NbCrO$_4$ (space group No. 63) by GGA-PBEsol (remark: not the ground state) -> magnetic moment 3.0 μB per formula unit
Mn$_2$NiS$_4$ (space group No. 12) by HSE06 (remark: not the ground state) -> magnetic moment 7.08 μB per formula unit
V$_3$MgO$_8$ (space group No. 8) by r2SCAN+U -> magnetic moment 1.00 μB per formula unit
CuTmSrS$_3$ (space group No. 63) by r²SCAN (remark: 4f moments left out) -> magnetic moment 0.00 μB per formula unit
cesium thallium iodide CsTlI2 (space group P4/mmm) by GGA-PBE -> magnetic moment 0.00 μB per formula unit
SnMg$_3$La$_4$ (space group No. 166) by r²SCAN -> magnetic moment 0.00 μB per formula unit
TaMn3Rh4 (space group P4/mmm) by r²SCAN -> magnetic moment 14.15 μB per formula unit
MgScCo3Ni (space group R3m) by vdW-DF2 -> magnetic moment 3.50 μB per formula unit
AlPt$_3$Fe$_2$ (space group No. 65) by r²SCAN -> magnetic moment 0.00 μB per formula unit
TiNaPoTe (space group No. 166) by HSE06 (remark: another spin order may be lower) -> magnetic moment 1.0 μB per formula unit
Ti$_2$Na$_2$Sb$_2$O (space group No. 139) by AM05 -> magnetic moment 0.00 μB per formula unit
ScPdLa$_2$O$_6$ (space group No. 12) by r²SCAN -> magnetic moment 0.00 μB per formula unit
Ti5Mn2Pd3 (space group R-3m) by r²SCAN -> magnetic moment 0.39 μB per formula unit
Mn$_2$SrP$_4$ (space group No. 139) by r²SCAN -> magnetic moment 0.00 μB per formula unit
wurtzstannite HgCu$_2$GeS$_4$ by r2SCAN+rVV10 -> magnetic moment 0.00 μB per formula unit
PaNi2OsBe2 (space group Cmmm) by r²SCAN -> magnetic moment 0.00 μB per formula unit
PtCo$_4$Ir (space group No. 5) by BEEF-vdW (remark: another spin order may be lower) -> magnetic moment 7.31 μB per formula unit
SnFe$_5$ (space group No. 164) by GGA-PBEsol -> magnetic moment 11.14 μB per formula unit
FeMn$_2$CrTi$_2$ (space group No. 12) by r2SCAN+rVV10 (remark: doubtful; another spin order may be lower) -> magnetic moment 3.43 μB per formula unit
Pb2Ta2O7 (space group P2/c) by r²SCAN -> magnetic moment 0.00 μB per formula unit
KF$_3$ (space group No. 166) by r2SCAN+rVV10 -> magnetic moment 0.00 μB per formula unit
Sn$_6$Ga$_2$Mn (space group No. 189) by LDA (remark: not the ground state) -> magnetic moment 2.50 μB per formula unit
Pt$_2$MnTa (space group No. 139) by HSE06 (remark: other calculations of this phase find no net moment) -> magnetic moment 3.34 μB per formula unit
HfV2O6 (space group C2/m) by r2SCAN+U -> magnetic moment 0.00 μB per formula unit